DFT results

Ba$_4$SbPCl$_2$ (P2/m) by r2SCAN+rVV10 shifted to the HSE06 gap → computed energy difference ΔE (absorption onset minus band gap) 0.09 eV, direct absorption onset at α = 10 μm⁻¹ 2.12 eV, α$_{direct}$ at λ = 589 nm 9.9 per μm, theoretical maximum power conversion efficiency of a 0.5 μm thick solar cell from direct absorption 30.0 %
Sr$_3$In$_2$P$_4$ (Pnnm) by r2SCAN+rVV10 shifted to the HSE06 gap → computed energy difference ΔE (absorption onset minus band gap) 0.12 eV, direct absorption onset at α = 10 μm⁻¹ 2.64 eV, α$_{direct}$ at λ = 589 nm 4.1 per μm, theoretical maximum power conversion efficiency of a 0.5 μm thick solar cell from direct absorption 29.2 %
Ni3Mn2Nb(PO4)6 (P1) by r2SCAN+U shifted to the HSE06 gap → computed energy difference ΔE (absorption onset minus band gap) 0.09 eV, direct absorption onset at α = 10 μm⁻¹ 0.83 eV, α$_{direct}$ at λ = 589 nm 13 per μm, theoretical maximum power conversion efficiency of a 0.5 μm thick solar cell from direct absorption 21.4 %
Li$_6$BiSb (R$\bar{3}$m) by r2SCAN shifted to the HSE06 gap with spin–orbit coupling → computed energy difference ΔE (absorption onset minus band gap) 1.36 eV, direct absorption onset at α = 10 μm⁻¹ 2.57 eV, α$_{direct}$ at λ = 589 nm 3.5 per μm, theoretical maximum power conversion efficiency of a 0.5 μm thick solar cell from direct absorption 3.5 %